DFT results

| Compound | Space group | Theory | States at the Fermi level [per eV per atom] |
|---|---|---|---|
| monoclinic MoNb₃W | C2/m | r2SCAN | 0.70 |